Simulation summary

D0a NbNi3 was studied in PBEsol, where its unit cell volume equals 95.02 Å³ and its number of atoms in the cell equals 8. SrSb3 (space group C2/m) was studied in r2SCAN, where its unit cell volume (Z = 4) equals 528.0 Å³. Within PBE+U, SrEuAu2 (space group Pnma) is found to have a volume of the conventional unit cell of 473.0 Å³ and a number of atoms in the cell of 16. Within PBE, NaSbO2 (space group C2/c) is found to have a cell volume of 258.6 Å³, a number of atoms in the cell of 16 and a volume per atom of 16.17 Å³. Within r2SCAN, Ca6Pd5Cu (space group Immm) is found to have a cell volume V of 518.4 Å³, a number of formula units Z of 2 and a volume per atom of 21.60 Å³. CdIn3GeN5 (space group P2_1) was studied in r2SCAN, where its unit cell volume equals 583.2 Å³ and its number of formula units Z equals 4. Cu2AlSb (space group Pmn2_1) was studied in PET-OMat-S (machine-learned potential), where its unit cell volume (8 atoms) equals 135.4 Å³. Within r2SCAN, TaMn2AlC2 (space group P6_3/mmc) is found to have a unit cell volume of 136.9 Å³ and a number of formula units Z of 2. Within r2SCAN, In31Bi29O (space group Cm) is found to have a unit cell volume (Z = 2) of 3820 Å³ and a volume per atom of 31.31 Å³. Sn2Ge2TeSe3 (space group Cm) was studied in PBEsol, where its volume of the unit cell equals 402.3 Å³, its number of formula units Z equals 2 and its volume per atom equals 25.15 Å³. Within HSE06, Sc2SiTe (space group R-3m) is found to have a unit cell volume (hexagonal axes) of 276.0 Å³ and a number of atoms in the cell of 12. Within r2SCAN, AlIn4P3Sb2 (space group Imm2) is found to have a volume of the conventional unit cell of 556.4 Å³ and a number of formula units Z of 2. KBi3O4I2 (space group Amm2) was studied in r2SCAN, where its volume of the unit cell (20 atoms) equals 457.0 Å³. alpha-MoCl3 was studied in r2SCAN+rVV10, where its unit cell volume (Z = 4) equals 362.7 Å³. Ce2Fe12Co5 (space group R-3m) was studied in r2SCAN, where its volume of the conventional unit cell (hexagonal axes) equals 778.1 Å³ and its number of formula units Z equals 3. Within r2SCAN, NbMn2 (space group P6_3/mmc) is found to have a cell volume V of 176.2 Å³, a number of formula units Z of 4 and a volume per atom of 14.68 Å³. Within PBEsol, Ge2SiN4 (space group P2_1/m) is found to have a unit cell volume of 166.0 Å³ and a number of atoms in the cell of 14. Within mBEEF, HfTiW2C3 (space group Cm) is found to have a unit cell volume (Z = 2) of 164.5 Å³. Within PET-OMAD-S (machine-learned potential), TiS (space group P-6m2) is found to have a unit-cell volume of 28.61 Å³, a number of formula units Z of 1 and a volume per atom of 14.31 Å³. In3S4 (space group C2/m) was studied in r2SCAN, where its cell volume V equals 318.8 Å³ and its number of atoms in the cell equals 14. Within r2SCAN, SrHfSiO5 (space group C2/c) is found to have a volume of the unit cell (32 atoms) of 427.5 Å³ and a volume per atom of 13.36 Å³. CoNi2Cu (space group P2/m) was studied in PBEsol, where its conventional cell volume (Z = 1) equals 42.42 Å³. CsTlIn2Te4 (space group I422) was studied in HSEsol, where its unit cell volume equals 559.5 Å³ and its number of atoms in the cell equals 16. Within r2SCAN, CuAlP2S6 (space group R3) is found to have a volume of the unit cell (hexagonal axes, Z = 3) of 622.5 Å³. TaMnAl (space group Cmcm) was studied in r2SCAN, where its cell volume equals 359.8 Å³ and its number of atoms in the cell equals 24. Ba2SrTi3O9 (space group P4/mmm) was studied in PET-OMat-S (machine-learned potential), where its cell volume (15 atoms) equals 192.5 Å³. Within PET-OMat-S (machine-learned potential), CoCuSn2 (space group P-3m1) is found to have a volume of the conventional unit cell of 72.39 Å³ and a number of formula units Z of 1. TaW3Cu2 (space group Cmmm) was studied in r2SCAN+rVV10, where its conventional cell volume equals 177.4 Å³ and its number of atoms in the cell equals 12. Y2Mg7 (space group Cmcm) was studied in r2SCAN, where its conventional cell volume equals 895.3 Å³ and its number of atoms in the cell equals 36. Within r2SCAN+U, RbTiF4 (space group P4/mmm) is found to have a conventional cell volume of 102.9 Å³ and a number of formula units Z of 1. Ba2ScAs2 (space group Ibam) was studied in r2SCAN, where its unit cell volume (Z = 4) equals 653.8 Å³. Within r2SCAN, LiMg6Rh (space group I4/mmm) is found to have a volume of the conventional unit cell of 303.8 Å³ and a number of atoms in the cell of 16.